First-principles data

compound & space group & functional & result & observed \\
\hline
Y6CoRh5 & #65 & DFT (r2SCAN) & E_above_hull 17 meV/atom; cohesive energy Ec 5.47 eV/atom; density of states at the Fermi energy 0.33 per eV per atom; unrenormalised electronic heat capacity coefficient 9.2 mJ/(mol K²); ρ 7.70 g/cm^3 & - \\
Fe2Si & P-3m1 & DFT (r2SCAN) & E_above_hull 28 meV/atom; cohesive energy Ec 4.87 eV/atom; density of states at the Fermi energy 0.27 per eV per atom; unrenormalised electronic heat capacity coefficient 1.89 mJ/(mol K²); ρ 7.33 g/cm^3 & Fe2Si (phase not stated): density = 7 g/cm³ \\
Lu3Ru2Cu & #123 & DFT (r2SCAN) & E_above_hull 8 meV/atom; cohesive energy Ec 5.36 eV/atom; density of states at the Fermi energy 0.53 per eV per atom; unrenormalised electronic heat capacity coefficient 7.44 mJ/(mol K²); ρ 11.81 g/cm^3 & - \\
Rh2Zn & #8 & DFT (r2SCAN) & E_above_hull 78 meV/atom; cohesive energy Ec 4.33 eV/atom; density of states at the Fermi energy 0.86 per eV per atom; unrenormalised electronic heat capacity coefficient 6.06 mJ/(mol K²); ρ 11.01 g/cm^3 & - \\
Ta2RhPt & #65 & DFT (r2SCAN) & E_above_hull 21 meV/atom; cohesive energy Ec 7.36 eV/atom; density of states at the Fermi energy 0.64 per eV per atom; unrenormalised electronic heat capacity coefficient 6.00 mJ/(mol K²); ρ 17.28 g/cm^3; formation energy with SOC -0.608 eV/atom & - \\
Zn3Sn & P-1 & DFT (r2SCAN) & E_above_hull 120 meV/atom; cohesive energy Ec 1.80 eV/atom; density of states at the Fermi energy 0.25 per eV per atom; unrenormalised electronic heat capacity coefficient 2.40 mJ/(mol K²); ρ 7.14 g/cm^3; formation energy with SOC 0.121 eV/atom & - \\
NaRa2IrO6 & #225 & DFT (r2SCAN) & E_above_hull 0.0 meV/atom; cohesive energy Ec 4.75 eV/atom; density of states at the Fermi energy 0.45 per eV per atom; unrenormalised electronic heat capacity coefficient 10.7 mJ/(mol K²); ρ 8.53 g/cm^3; formation energy with SOC -1.944 eV/atom & - \\
BaCa2EuSb2O & #107 & r2SCAN+rVV10 & E_above_hull 7 meV/atom; cohesive energy Ec 4.40 eV/atom; density of states at the Fermi energy 0.06 per eV per atom; unrenormalised electronic heat capacity coefficient 1.05 mJ/(mol K²); ρ 5.24 g/cm^3; formation energy with SOC -1.901 eV/atom & - \\
Ba2Au4AlGe3 & P-4m2 & DFT (r2SCAN) & E_above_hull 44 meV/atom; cohesive energy Ec 3.86 eV/atom; density of states at the Fermi energy 0.41 per eV per atom; unrenormalised electronic heat capacity coefficient 9.6 mJ/(mol K²); ρ 9.59 g/cm^3; formation energy with SOC -0.579 eV/atom & - \\
ZrI3 & #193 & r2SCAN+rVV10 & E_above_hull 0.0 meV/atom; cohesive energy Ec 3.69 eV/atom; density of states at the Fermi energy 0.35 per eV per atom; unrenormalised electronic heat capacity coefficient 3.28 mJ/(mol K²); ρ 5.18 g/cm^3; formation energy with SOC -1.091 eV/atom & density = 5.18 g/cm³ (hexagonal), formation enthalpy = -431 kJ/mol, or -1.12 eV/atom (hexagonal) \\
LaPdP & #109 & DFT (r2SCAN) & E_above_hull 25 meV/atom; cohesive energy Ec 5.22 eV/atom; density of states at the Fermi energy 0.35 per eV per atom; unrenormalised electronic heat capacity coefficient 2.46 mJ/(mol K²); ρ 7.19 g/cm^3 & - \\
LaRhAs & #194 & DFT (r2SCAN) & E_above_hull 26 meV/atom; cohesive energy Ec 5.34 eV/atom; density of states at the Fermi energy 0.79 per eV per atom; unrenormalised electronic heat capacity coefficient 5.58 mJ/(mol K²); ρ 7.96 g/cm^3 & - \\
HfZr2NiRu2Al3 & #38 & DFT (r2SCAN) & E_above_hull 62 meV/atom; cohesive energy Ec 5.77 eV/atom; density of states at the Fermi energy 0.60 per eV per atom; unrenormalised electronic heat capacity coefficient 12.69 mJ/(mol K²); ρ 7.85 g/cm^3; formation energy with SOC -0.688 eV/atom & - \\
LiTlRu2O8 & #148 & DFT (r2SCAN) & E_above_hull 106 meV/atom; cohesive energy Ec 4.24 eV/atom; density of states at the Fermi energy 0.41 per eV per atom; unrenormalised electronic heat capacity coefficient 11.6 mJ/(mol K²); ρ 5.06 g/cm^3; formation energy with SOC -0.975 eV/atom & - \\
Ti4CuInN2 & #187 & DFT (r2SCAN) & E_above_hull 62 meV/atom; cohesive energy Ec 5.42 eV/atom; density of states at the Fermi energy 0.55 per eV per atom; unrenormalised electronic heat capacity coefficient 10.32 mJ/(mol K²); ρ 6.19 g/cm^3 & - \\
Gd3MgPdCd2Ga2 & #38 & DFT (r2SCAN) & E_above_hull 0.0 meV/atom; cohesive energy Ec 3.46 eV/atom; density of states at the Fermi energy 0.51 per eV per atom; unrenormalised electronic heat capacity coefficient 10.71 mJ/(mol K²); ρ 7.95 g/cm^3 & - \\